{"compound": "Ca₂TiPd₃As₄", "space_group": "P4̄m2", "method": "r2SCAN+SOC", "orbital moment μL of Ti for spins parallel to the c axis [Bohr magnetons]": 0.001}
{"compound": "HfMnSi", "space_group": "Pnma", "method": "r2SCAN+SOC", "Hf orbital moment for magnetization along the a axis [Bohr magnetons]": -0.008}